Calculated properties

SiSn [P-3m1] | GFN1-xTB (tight binding) | unit-cell volume 324.0 Å³ | number of formula units Z 6
PdNiSn [P-62m] | PBEsol | unit-cell volume 137.6 Å³ | number of atoms in the cell 9
AgInSb [Fmmm] | SG4 | unit-cell volume 543.7 Å³ | number of atoms in the cell 24
LuOsPd [Pnma] | r2SCAN | unit-cell volume 217.1 Å³ | number of atoms in the cell 12
La2Y2O4TeSe [Amm2] | r2SCAN | unit-cell volume (Z = 2) 400.7 Å³
AlB2-type VB2 [P6/mmm] | PBEsol | unit-cell volume 22.99 Å³ | number of formula units Z 1
Ca4Pt [Pm-3m] | r2SCAN | unit-cell volume 180.9 Å³ | number of formula units Z 1 | volume per atom 36.18 Å³
Zr3RhPt2Al3 [P-62m] | r2SCAN | unit-cell volume (9 atoms) 158.2 Å³
ThGeO4 [I41/amd] | r2SCAN | unit-cell volume (24 atoms) 346.6 Å³
MnZnF4 [Cmmm] | PBE | unit-cell volume 154.8 Å³ | number of atoms in the cell 12
SrScInSnO6 [R3] | MACE-MPA-0 (machine-learned potential) | unit-cell volume (hexagonal axes, 30 atoms) 411.6 Å³
Zn4SO3 [P-43m] | PBE | unit-cell volume 112.1 Å³ | number of formula units Z 1
LiYRhAs [F-43m] | r2SCAN | unit-cell volume (16 atoms) 262.3 Å³
K2P3 [Fmmm] | HSE06+D3 | unit-cell volume 1060 Å³ | number of formula units Z 8
Ni3Fe5 [Cmmm] | r2SCAN (remark: doubtful: it relaxed to a cell whose proportions differ from the given one's by over 8%) | unit-cell volume 182.7 Å³ | number of formula units Z 2
BaAgCuSe2 [Cmme] | MACE-MPA-0 (machine-learned potential) | unit-cell volume (Z = 4) 512.0 Å³